Simulation summary

We ran EAM (force field) on CoPd2Ni (No. 160) and found that its cell volume (hexagonal axes) is 316.4 Å³, its number of formula units Z is 6 and its volume per atom is 13.18 Å³.
We ran PET-OMat-S (machine-learned potential) on Ta2CoAl (No. 47) and found that its volume of the conventional unit cell (4 atoms) is 61.53 Å³.
When BiTa2S7 (P21/m) is calculated with r2SCAN+rVV10, the volume of the conventional unit cell (Z = 2) is 421.6 Å³.
When GeSiN2O (No. 9) is calculated with DFT-PBEsol, the unit cell volume is 260.2 Å³ and the number of formula units Z is 4.